Calculated properties

| Crystal | Space group | Case | Method | Remark | Result |
|---|---|---|---|---|---|
| Zr₆CoAu₂ | P-62m, hexagonal | - | r²SCAN | - | heat of formation -0.34 eV atom⁻¹ |
| LaY₂N₃ | C2/m, monoclinic | - | r²SCAN | - | C46 -2.4 GPa |
| C₁₀H₇FN₂O₂ | P2₁, monoclinic | - | r2SCAN+rVV10 | - | m*_DOS (electrons) 4.9 m0; conduction-band effective DOS at 300 K 2.7e+20 cm⁻³; energy separation to the next conduction band 0.00 eV; hole eff. mass 28 m0; density-of-states mass md* for holes 20 m0; effective DOS Nv (T = 300 K) 2.3e+21 cm⁻³ |
| Ag₆ReBr₁₂ | R-3, rhombohedral | - | r2SCAN+rVV10 | - | unsigned on-site spin magnetic moment (Re, w/ SOC) 1.50 Bohr magnetons; spin contribution to the total magnetic moment with SOC 1.03 μB per formula unit |
| HfVO4 | P2/c | - | r2SCAN+U | - | phonon cutoff frequency 861 cm^-1; highest zone-center longitudinal optical phonon frequency 812 cm^-1; mean phonon frequency 395 cm^-1; Debye temperature from the mean phonon frequency 758 K; maximum phonon gap 0 cm^-1; zero-point energy correction 73.5 meV atom⁻¹ |
| BaPdScSe3 | P21/m | - | r2SCAN+rVV10 | - | Ba 5d projected DOS at the Fermi level (states/eV per Ba atom) 0.093; Pd 4d projected DOS at the Fermi level (states/eV per Pd atom) 1.08; Sc 3d projected DOS at the Fermi level (states/eV per Sc atom) 0.14; Se 4p projected DOS at the Fermi level (states/eV per Se atom) 0.40 |
| Ba₂MgGa₂P₄ | C2/m, monoclinic | barium vacancy defect, under the most favorable growth conditions for the defect | r2SCAN with HSE06 band edges | further charges may be stable | formation energy (EF = Eg/2) 0.29 eV |
| Ba₂ZnP₂ | Ibam, orthorhombic | evaluated at temperature T = 300 K | r2SCAN+rVV10 | - | lattice thermal conductivity (κl) along [100] 2.2 W/mK; κ_lat (b axis) 1.7 W/mK; κL,c 2.6 W/mK |